r2SCAN+rVV10 with HSE06 band edges run on C10H10Na2O8S2 [P21/c], point defect Va_C, defect on 4e at 0.49, 0.13, 0.85, at the chemical potentials of the phases the host would decompose to finished: ΔE_f(q = +1) with the Fermi energy at the VBM = 1.01 eV, ΔE_f(q = 0) with the Fermi energy at the VBM = 0.14 eV, ΔE_f(q = -1) with the Fermi energy at the VBM = 4.44 eV
r2SCAN with HSE06 band edges run on Ge2O6Si [C2/c], point defect Cl_O, at (0.25, 0.05, 0.71), Wyckoff 8f, defect E_form minimized over allowed chemical potentials finished: ΔE_f(q = +1) with the Fermi energy at the VBM = -1.75 eV, ΔE_f(q = 0) with the Fermi energy at the VBM = 2.46 eV, ΔE_f(q = -1) with the Fermi energy at the VBM = 5.93 eV
r2SCAN with HSE06 band edges run on chalcopyrite MgSiP2 [I-42d], interstitial H, in the growth that favours it most finished: ΔE_f(q = +1) with the Fermi energy at the VBM = 0.33 eV, ΔE_f(q = -1) with the Fermi energy at the VBM = 3.43 eV
r2SCAN with HSE06 band edges run on arsenopyrite iron sulfarsenide, point defect Br_S, in the growth regime where the defect forms most readily finished: ΔE_f(q = +1) with the Fermi energy at the VBM = 1.59 eV, ΔE_f(q = 0) with the Fermi energy at the VBM = 2.31 eV, ΔE_f(q = -1) with the Fermi energy at the VBM = 3.56 eV
r2SCAN with HSE06 band edges run on CaCl2-type platinum(IV) oxide, point defect Cu_i, atomic chemical potentials pinned by the products of host decomposition finished: ΔE_f(q = +2) with the Fermi energy at the VBM = 1.37 eV, ΔE_f(q = +1) with the Fermi energy at the VBM = 2.42 eV, ΔE_f(q = 0) with the Fermi energy at the VBM = 4.31 eV
r2SCAN with HSE06 band edges run on AlInN2 [I-42d], point defect Mg_In, atomic chemical potentials pinned by the products of host decomposition (remark: further charges may be stable) finished: ΔE_f(q = +1) with the Fermi energy at the VBM = 2.40 eV, ΔE_f(q = 0) with the Fermi energy at the VBM = 1.77 eV, ΔE_f(q = -1) with the Fermi energy at the VBM = 2.36 eV
r2SCAN+rVV10 with HSE06 band edges run on C4H12CaO10 [P-1], point defect Cl_O, 2i, frac. coords. 0.3 0.14 0.4, atomic μ fixed by the host's decomposition phases finished: ΔE_f(q = +1) with the Fermi energy at the VBM = -1.40 eV, ΔE_f(q = -1) with the Fermi energy at the VBM = 4.93 eV
r2SCAN+rVV10 with HSE06 band edges run on stibnite antimony sulfide, point defect H_i, in the growth regime where the defect forms most readily finished: ΔE_f(q = +1) with the Fermi energy at the VBM = -0.08 eV, ΔE_f(q = -1) with the Fermi energy at the VBM = 2.46 eV
r2SCAN with HSE06 band edges run on SrBi2O6 [P-31m], interstitial O, in equilibrium with the phases into which the crystal would decompose finished: ΔE_f(q = +3) with the Fermi energy at the VBM = -2.12 eV, ΔE_f(q = +2) with the Fermi energy at the VBM = -1.39 eV, ΔE_f(q = +1) with the Fermi energy at the VBM = -0.42 eV, ΔE_f(q = 0) with the Fermi energy at the VBM = 1.38 eV, ΔE_f(q = -1) with the Fermi energy at the VBM = 4.91 eV
r2SCAN with HSE06 band edges run on 4H-silicon carbide, point defect Li_i, in the growth regime where the defect forms most readily finished: ΔE_f(q = +1) with the Fermi energy at the VBM = -0.14 eV, ΔE_f(q = 0) with the Fermi energy at the VBM = 2.96 eV
r2SCAN with HSE06 band edges run on Ba2O6SnTi [Fm-3m], point defect Ti_Sn, in the growth regime where the defect forms most readily (remark: further charges may be stable) finished: ΔE_f(q = 0) with the Fermi energy at the VBM = 0.19 eV, ΔE_f(q = -1) with the Fermi energy at the VBM = 3.90 eV, ΔE_f(q = -2) with the Fermi energy at the VBM = 7.81 eV
r2SCAN with HSE06 band edges run on InGa3N4 [P3m1], Mg on In's site, in equilibrium with the phases into which the crystal would decompose (remark: further charges may be stable) finished: ΔE_f(q = -1) with the Fermi energy at the VBM = 1.29 eV
r2SCAN with HSE06 band edges run on Cs2I4O11 [P21/c], point defect C_O, defect on 4e at 0.06, 0.75, 0.72, at the chemical potentials of the phases the host would decompose to finished: ΔE_f(q = 0) with the Fermi energy at the VBM = 4.64 eV, ΔE_f(q = -1) with the Fermi energy at the VBM = 6.99 eV, ΔE_f(q = -2) with the Fermi energy at the VBM = 10.06 eV
r2SCAN with HSE06 band edges run on beta-Ga2O3 [C2/m], interstitial Ag, in the growth that favours it most finished: ΔE_f(q = +1) with the Fermi energy at the VBM = 1.68 eV, ΔE_f(q = 0) with the Fermi energy at the VBM = 5.83 eV
r2SCAN with HSE06 band edges run on Ca5ZnO6 [C2/m], F on O's site, site 8j at 0.24 0.34 0.75, in the growth that favours it most finished: ΔE_f(q = +1) with the Fermi energy at the VBM = -2.62 eV, ΔE_f(q = -1) with the Fermi energy at the VBM = 6.56 eV
r2SCAN with HSE06 band edges run on argutite (germania), point defect Ga_Ge, in the growth regime where the defect forms most readily (remark: further charges may be stable) finished: ΔE_f(q = 0) with the Fermi energy at the VBM = 1.90 eV, ΔE_f(q = -1) with the Fermi energy at the VBM = 2.56 eV
r2SCAN with HSE06 band edges run on HoCuS2 [Pnma], interstitial S, in the growth that favours it most (remark: further charges may be stable) finished: ΔE_f(q = 0) with the Fermi energy at the VBM = 1.31 eV, ΔE_f(q = -2) with the Fermi energy at the VBM = 4.77 eV
r2SCAN with HSE06 band edges run on SrBi6O4(PO4)4 [P-1], N on O's site, site 2i at 0.32 0.91 0.9, in the growth that favours it most (remark: further charges may be stable) finished: ΔE_f(q = +3) with the Fermi energy at the VBM = -1.60 eV, ΔE_f(q = +1) with the Fermi energy at the VBM = 2.29 eV, ΔE_f(q = 0) with the Fermi energy at the VBM = 3.44 eV, ΔE_f(q = -1) with the Fermi energy at the VBM = 4.88 eV
r2SCAN+rVV10 with HSE06 band edges run on P2S6Te [R3], point defect H_i, in the growth regime where the defect forms most readily (remark: further charges may be stable) finished: ΔE_f(q = +3) with the Fermi energy at the VBM = 0.79 eV, ΔE_f(q = +1) with the Fermi energy at the VBM = 0.03 eV, ΔE_f(q = -1) with the Fermi energy at the VBM = 2.30 eV
r2SCAN with HSE06 band edges run on pyrochlore lanthanum hafnium oxide [Fd-3m], point defect Hf_La, in the growth regime where the defect forms most readily finished: ΔE_f(q = +1) with the Fermi energy at the VBM = -3.62 eV, ΔE_f(q = 0) with the Fermi energy at the VBM = 1.22 eV, ΔE_f(q = -1) with the Fermi energy at the VBM = 6.38 eV, ΔE_f(q = -2) with the Fermi energy at the VBM = 11.37 eV, ΔE_f(q = -3) with the Fermi energy at the VBM = 16.82 eV
r2SCAN with HSE06 band edges run on R-niobium(V) oxide, point defect O_i, in the growth regime where the defect forms most readily (remark: further charges may be stable) finished: ΔE_f(q = -2) with the Fermi energy at the VBM = 5.26 eV
r2SCAN with HSE06 band edges run on PbB4O7 [Pmn21], Pb vacancy, in the growth that favours it most finished: ΔE_f(q = +2) with the Fermi energy at the VBM = 3.14 eV, ΔE_f(q = -1) with the Fermi energy at the VBM = 3.85 eV, ΔE_f(q = -2) with the Fermi energy at the VBM = 5.09 eV
r2SCAN with HSE06 band edges run on Cd2B2O5 [P-1], Be on B's site, site 2i at 0.32 0.87 0.18, in the growth that favours it most finished: ΔE_f(q = +1) with the Fermi energy at the VBM = 1.39 eV, ΔE_f(q = 0) with the Fermi energy at the VBM = 2.02 eV, ΔE_f(q = -1) with the Fermi energy at the VBM = 3.51 eV
r2SCAN with HSE06 band edges run on alpha-magnesium sesquicarbide, point defect Va_Mg, in the growth regime where the defect forms most readily finished: ΔE_f(q = -2) with the Fermi energy at the VBM = 5.53 eV
r2SCAN+rVV10 with HSE06 band edges run on GaIn7P8 [F-43m], point defect Mn_Ga, in the growth regime where the defect forms most readily finished: ΔE_f(q = -1) with the Fermi energy at the VBM = 1.25 eV
r2SCAN with HSE06 band edges run on AgGa3As2Se2 [P-4m2], O on As's site, in the growth that favours it most finished: ΔE_f(q = +1) with the Fermi energy at the VBM = 1.81 eV, ΔE_f(q = 0) with the Fermi energy at the VBM = 2.52 eV, ΔE_f(q = -1) with the Fermi energy at the VBM = 3.50 eV
r2SCAN with HSE06 band edges run on CrVO4-type indium(III) phosphate [Cmcm], point defect Sn_In, in the growth regime where the defect forms most readily finished: ΔE_f(q = +1) with the Fermi energy at the VBM = -2.46 eV, ΔE_f(q = -1) with the Fermi energy at the VBM = 4.86 eV
r2SCAN with HSE06 band edges run on Bi2O2Se3Sr2 [C2/m], point defect Va_Sr, in the growth regime where the defect forms most readily (remark: further charges may be stable) finished: ΔE_f(q = +2) with the Fermi energy at the VBM = 2.45 eV, ΔE_f(q = +1) with the Fermi energy at the VBM = 3.33 eV, ΔE_f(q = 0) with the Fermi energy at the VBM = 2.42 eV, ΔE_f(q = -2) with the Fermi energy at the VBM = 2.57 eV
r2SCAN with HSE06 band edges run on Ag2GeHgS4 [Pc], point defect La_Hg, in the growth regime where the defect forms most readily finished: ΔE_f(q = +1) with the Fermi energy at the VBM = 0.15 eV, ΔE_f(q = 0) with the Fermi energy at the VBM = 1.67 eV, ΔE_f(q = -1) with the Fermi energy at the VBM = 3.48 eV
r2SCAN with HSE06 band edges run on Al2GeN4Zn [I-42m], point defect Ni_Zn, atomic chemical potentials pinned by the products of host decomposition (remark: further charges may be stable) finished: ΔE_f(q = +2) with the Fermi energy at the VBM = 2.22 eV, ΔE_f(q = +1) with the Fermi energy at the VBM = 1.29 eV, ΔE_f(q = 0) with the Fermi energy at the VBM = 2.72 eV, ΔE_f(q = -1) with the Fermi energy at the VBM = 6.19 eV, ΔE_f(q = -2) with the Fermi energy at the VBM = 10.99 eV
r2SCAN with HSE06 band edges run on FMoO4Tm [C2/m], point defect Mo_Tm, in the growth regime where the defect forms most readily (remark: further charges may be stable) finished: ΔE_f(q = +3) with the Fermi energy at the VBM = -5.16 eV, ΔE_f(q = +2) with the Fermi energy at the VBM = -3.70 eV, ΔE_f(q = +1) with the Fermi energy at the VBM = -1.39 eV, ΔE_f(q = 0) with the Fermi energy at the VBM = 1.75 eV
r2SCAN with HSE06 band edges run on Ga3LaO7Sr [Cmm2], point defect Va_Ga, 4e (0, 0.36, 0.54), under optimal growth conditions for forming this defect finished: ΔE_f(q = -3) with the Fermi energy at the VBM = 11.35 eV